{"formula": "Sn(SO4)F2(001) surface", "sg": "P4/n, no. 85", "xc": "r²SCAN+rVV10", "surface semilocal ionisation energy [eV]": 10.37, "surface semilocal electron affinity [eV]": 5.07}